Calculated properties

Within r²SCAN+rVV10, C13H15NO6 [P21] is found to have a calculated bandgap energy of 2.82 eV.
tetragonal Mg$_5$Pd$_4$In [P4/mmm, no. 123] was studied in r2SCAN, where its N_4d(E$_F$) of Pd in states/(eV·Pd atom) equals 0.20, its N_5s(E$_F$) of In in states/(eV·In atom) equals 0.077 and its N_5p(E$_F$) of In in states/(eV·In atom) equals 0.44.
rhombohedral CaNi$_4$P$_2$ [R$\bar{3}$m, no. 166] was studied in r2SCAN, where its formation energy from the elements equals -0.66 eV atom⁻¹.
monoclinic BaSrAs$_4$ [Pm, no. 6] (calculated at 600 K) was studied in r²SCAN+rVV10 (remark: metallic, and in good metals electrons carry most of the heat; the lattice part leaves out scattering by electrons, so may be too high), where its κ$_{lat}$ (a axis) equals 1.0 W/m-K, its LTC along the b-axis equals 2.1 W/m-K and its phonon thermal conductivity parallel to c equals 0.71 W/m-K.